r²SCAN with HSE06 band edges run on tetragonal Cd5 O1 S4 in I-4m2, Cd vacancy, reduced coordinates (0, 0, 0.22), position 4e (remark: further charges may be stable) finished: charge-state transition level (4+/3+) referenced to the VBM = 0.68 eV, charge-state transition level (4+/3+) under the CBM = 1.06 eV, charge-state transition level (3+/2+) referenced to the VBM = 0.86 eV, charge-state transition level (3+/2+) under the CBM = 0.88 eV
r2SCAN meta-GGA run on triclinic CaV₂O₆·4H₂O in P-1 finished: band-gap shift per unit pressure = 29.2 meV/GPa, computed V(dE_g/dV) = -1.23 eV, computed volume deformation potential of the minimum direct band gap = -2.14 eV, bulk modulus = 42.1 GPa
r2SCAN meta-GGA run on orthorhombic Co5 Ga3 (010) surface in Cmmm, top layer Co₃Ga, then Co₂Ga₂ finished: E_vac − EF = 4.83 eV
r²SCANh run on tetragonal Cd1 Mg1 S4 Zn2 in I-42m, +1.5% (001) biaxial strain finished: computed Eg^dir = 3.122 eV
r2SCAN meta-GGA run on NaBaP3O6N3H3 in C2/m finished: u_rms(N) along a at 298 K = 0.110 Å, N rms displacement from equilibrium along b, ⟨u_b²⟩^(1/2), at 298 K = 0.105 Å, root-mean-square displacement of nitrogen along the c axis at 298 K = 0.098 Å, u_rms(H) along a at 298 K = 0.195 Å, H rms displacement from equilibrium along b, ⟨u_b²⟩^(1/2), at 298 K = 0.181 Å, root-mean-square displacement of hydrogen along the c axis at 298 K = 0.169 Å
r²SCAN+U run on monoclinic Ca1 Fe1 La1 O6 Sn1 in P2₁ finished: computed minimum vertical gap between the valence and conduction bands = 2.62 eV
r²SCAN+rVV10 run on hexagonal Zr(10-10) deposited on wolframite InNbO₄(010) (remark: this method failed a lab check: work of separation) finished: separation work = 3.26 J m⁻²
CCSD(T) embedded in RPA+ run on GaP, Br migration by the interstitial mechanism, zinc-blende, charge -1 (remark: The lowest form's or the saddle's largest moves, in the smaller cell and then in HSE06, add up to over 0.8 Å, so HSE06's value is less sure; In earlier runs, with structures that HSE06 relaxed itself, its barrier was 1.02 eV, so r2SCAN's may not suit this or the later methods; not checked against measurements) finished: three-dimensional diffusion barrier = 1.22 eV
r2SCAN meta-GGA run on cubic Co1 In1 Pd1 Zr1 in F-43m finished: 5s-projected electron count per In site in the occupied bands = 1.1, mean energy of the filled indium 5s states measured from the Fermi level = -6.61 eV, 5p-projected electron count per In site in the occupied bands = 2.6, mean energy of the filled indium 5p states measured from the Fermi level = -3.08 eV
r²SCAN+rVV10 run on monoclinic Br4 Ge1 Yb1 in P2/m finished: hole effective mass along the b axis = 11 mₑ
DFT (PBEsol) run on orthorhombic Fe1 Pt5 in Cmmm, FM finished: density of electronic states g(E) within roughly 0.4 eV on either side of the Fermi level = 1.005 states/eV per atom, spin polarisation of the electronic states near the Fermi level = -20.53 %, largest atomic spin magnetic moment = 3.193 μB
r²SCAN+rVV10 run on fcc Ag(100) deposited on tetragonal HgCdTe₂(001) [zincblende (100)] finished: shortest film–substrate distance = 2.76 Å, dipole potential step across the interface = -0.193 eV
r2SCAN meta-GGA run on tetragonal Rh1 Zn4 Zr5 in P4/mmm finished: N_4d(EF) of Zr in states/(eV·Zr atom) = 0.59, N_4d(EF) of Rh in states/(eV·Rh atom) = 0.49, N_3d(EF) of Zn in states/(eV·Zn atom) = 0.008
DFT-LDA run on tetragonal Ga1 Mn1 Ni6 in P4/mmm, uniaxially strained by -2.4% along [001] finished: density of electronic states g(E) within roughly 0.2 eV on either side of the Fermi level = 1.251 states/eV per atom, spin polarisation of the electronic states near the Fermi level = 11.22 %, largest atomic spin magnetic moment = 2.686 μB
r²SCAN+rVV10 with HSE06 band edges run on monoclinic F8 Sn3 in P2₁/c, S dopant on a F site, reduced coordinates (0.31, 0.04, 0.14), position 4e finished: unpaired electron count at charge +3 = 0.00, unpaired electron count at charge +2 = 1, unpaired electron count at charge +1 = 0.00, unpaired electron count at charge 0 = 1, unpaired electron count at charge -1 = 0.00
r2SCAN meta-GGA run on monoclinic Cu3 Zn1 Zr1 in P2₁/m finished: zz component of the Zr electric-field-gradient tensor in its principal axis system = 2.34 ×10²¹ V/m², EFG asymmetry parameter η at the Zr site = 0.72, size of the Zr NMR quadrupolar coupling CQ = 9.95 MHz, maximum zirconium nuclear quadrupole resonance (NQR) frequency = 2.75 MHz, zz component of the Zn electric-field-gradient tensor in its principal axis system = 1.43 ×10²¹ V/m², EFG asymmetry parameter η at the Zn site = 0.73
PET-OMat-S (machine-learned potential) run on Fe2CoGe in P4/mmm finished: lowest zone-centre optic mode frequency (negative when imaginary) = 150.5 cm⁻¹
DD-RSH-CAM run on orthorhombic Cs1 Hg1 Li1 S2 in Cmme, Ba dopant on a Cs site finished: charge-state transition level (1+/1-) referenced to the VBM = 3.25 eV, charge-state transition level (1+/1-) under the CBM = 1.16 eV
r2SCAN meta-GGA run on trigonal Hf2 Pt9 Ti1 in P-3m1 finished: formation enthalpy = -1.06 eV per atom
r2SCAN meta-GGA run on monoclinic Be1 Mg3 S2 Se1 Te1 in Cm, uniaxially strained by -0.8% along [010] finished: static dielectric constant ε0 = 7.3
r2SCAN meta-GGA run on tetragonal Ir1 Pd1 Ti4 in P4/mmm finished: mean Bader charge on titanium atoms = 0.81 e, mean Bader charge on iridium atoms = -1.81 e, mean Bader charge on palladium atoms = -1.44 e
r2SCAN meta-GGA run on tetragonal B2 Fe1 Rh5 Sc2 in P4/mbm finished: 2p-projected electron count per B site in the occupied bands = 2.5, mean energy of the filled boron 2p states measured from the Fermi level = -4.55 eV
r2SCAN meta-GGA run on Ti3Zr3Au2 in R32 finished: crystal density = 9.000 g/cc, ⟨dNN⟩ = 2.725 Å, a-axis lattice constant = 7.496 Å, c-axis length = 9.229 Å, mean Zr-site bond distance (CN = 14) = 3.094 Å
r2SCAN meta-GGA run on tetragonal TiBe₁₂ finished: rms vibrational amplitude of titanium along a single axis at T = 298 K = 0.056 Å, rms vibrational amplitude of beryllium along a single axis at T = 298 K = 0.075 Å